r²SCAN+U shifted to the HSE06 gap run on CrVO3 (R3c) finished: n(0) = 2.31, optical dielectric constant = 5.32, index of refraction n for 589 nm light = 2.41, zero-frequency electronic birefringence Δn(0) = 0.005, 589 nm birefringence = 0.011, Abbe no. = 15
CHGNet 0.3.0 (machine-learned potential) run on tetragonal TiTa2(110) slab (I4/mmm), 7.0 Å film finished: surface energy = 1.67 J/m^2
r²SCAN+U run on tetragonal Na2CaPuF8 (I-4m2) finished: atomic volume = 13.4 A^3/atom
HSE06 run on ZB GaAs, oxygen–oxygen complex (O(As)–O(As)) (remark: the host may rearrange around O_As–O_As(0)) finished: binding energy of the complex (E_F at midgap, energy released on pairing) = 0.89 eV, binding energy of the complex (neutral defects, energy released on pairing) = 1.63 eV